DFT results

Q: What does GGA-PBEsol give for spinel Fe2NiS4?
A: The unit cell volume is 787.4 Å³ and the number of formula units Z is 8.

Q: What does GGA-PBE give for VZrN (space group No. 129)?
A: The unit cell volume is 77.30 Å³, the number of formula units Z is 2 and the volume per atom is 12.88 Å³.

Q: What does EAM (force field) give for Zr2Mg3 (space group No. 166)?
A: The unit cell volume (hexagonal axes, 15 atoms) is 338.6 Å³.

Task: estimate the PET-OMAD-S+D3(BJ) (machine-learned potential) result for Al4Se3STe2 (space group Cm).
Answer: unit cell volume (20 atoms) 507.9 Å³

Task: estimate the GFN1-xTB (tight binding) result for Ti4HfN5 (space group No. 166).
Answer: unit cell volume (hexagonal axes) 280.8 Å³, number of formula units Z 3 and volume per atom 9.359 Å³

Task: estimate the GGA-PBEsol result for Pb2RbCsCl6 (space group No. 123).
Answer: unit cell volume 353.4 Å³ and number of atoms in the cell 10

Task: estimate the GGA-PBEsol result for TiCu2STe2 (space group No. 12).
Answer: unit cell volume (Z = 4) 501.2 Å³ and volume per atom 20.88 Å³

Task: estimate the r²SCAN result for BiAlB2O6 (space group No. 5).
Answer: unit cell volume 269.6 Å³, number of atoms in the cell 20 and volume per atom 13.48 Å³

Q: What does r²SCAN+U give for KTiO2 (space group I-42d)?
A: The unit cell volume is 253.6 Å³ and the number of atoms in the cell is 16.

Task: estimate the PET-OMat-S (machine-learned potential) result for SmLiSe2 (space group No. 166).
Answer: unit cell volume (hexagonal axes) 292.4 Å³ and number of formula units Z 3

Task: estimate the r²SCAN result for Ag3SrSb2 (space group No. 12).
Answer: unit cell volume (12 atoms) 296.8 Å³ and volume per atom 24.73 Å³

Q: What does GGA-PBE give for TaFeCaPbO6 (space group No. 216) (remark: doubtful)?
A: The unit cell volume is 478.2 Å³ and the number of atoms in the cell is 40.

Task: estimate the HSEsol result for SrBaNaO6I (space group No. 216).
Answer: unit cell volume (Z = 4) 541.3 Å³

Q: What does GGA-PBEsol give for Cu3O (space group No. 162)?
A: The unit cell volume (Z = 2) is 84.48 Å³.

Task: estimate the r²SCAN result for RhRuTi2 (space group No. 123).
Answer: unit cell volume 58.20 Å³ and number of atoms in the cell 4

Task: estimate the r²SCAN+rVV10 result for mercury(II) bromide (space group No. 164).
Answer: unit cell volume 88.05 Å³, number of atoms in the cell 3 and volume per atom 29.35 Å³

Task: estimate the GGA-PBE result for Rh2BaP2 (space group No. 139).
Answer: unit cell volume 200.0 Å³ and number of formula units Z 2

Q: What does r²SCAN+rVV10 give for ZnBa2Br2Cl4 (space group No. 4)?
A: The unit cell volume (Z = 2) is 511.6 Å³.

Task: estimate the Stillinger-Weber (force field) result for Zn3Cd2SeTe4 (space group No. 44).
Answer: unit cell volume 586.0 Å³, number of formula units Z 2 and volume per atom 29.30 Å³

Q: What does EAM (force field) give for AgAl (space group No. 129)?
A: The unit cell volume (Z = 2) is 66.77 Å³.

Q: What does GGA-PBEsol give for B2 nickel monoaluminide (space group No. 221)?
A: The unit cell volume (Z = 1) is 23.55 Å³ and the volume per atom is 11.77 Å³.

Task: estimate the GGA-PBEsol result for IrLa2MgO6 (space group No. 14).
Answer: unit cell volume 244.4 Å³ and number of atoms in the cell 20

Task: estimate the r²SCAN+rVV10 result for PtNb2Se4S2 (space group No. 12).
Answer: unit cell volume (18 atoms) 380.9 Å³

Task: estimate the r²SCAN result for AlZnTi4N2 (space group No. 187).
Answer: unit cell volume 104.1 Å³ and number of formula units Z 1